Calculations on Ni(001) on SnO2(100) (rutile structure) with r2SCAN+rVV10 (remark: this method failed a lab check: a work of adhesion's change between two substrates) yield a work of separation of 2.13 J/m², a work of adhesion (at most twice the metal's surface energy) of 2.13 J/m² and a contact angle of 106 degrees.